C4H12AgNSe5 [Cc] / r2SCAN+rVV10 / mean Bader charge (Ag) 0.31 e / mean Bader charge (C) 0.22 e / mean Bader charge (N) -1.06 e / mean Bader charge (H) 0.08 e / mean Bader charge (Se) -0.21 e